Formula, Symmetry, Functional, Result
Li3Mn2NpS6, C2/m, r2SCAN, magnetization 0.64 T; spin polarization of the density of states at the Fermi level 100 %
triclinic Fe2Ti3V(PO4)6, P1, r2SCAN+U, magnetization 0.13 T
monoclinic YbCo(OH)2Cl2, Pm, r2SCAN+U+rVV10, magnetization 0.30 T; spin polarization of the density of states at the Fermi level -100 %
Ni15PdZn4, P4/mmm, r2SCAN, magnetization 0.40 T; spin polarization of the density of states at the Fermi level -61 %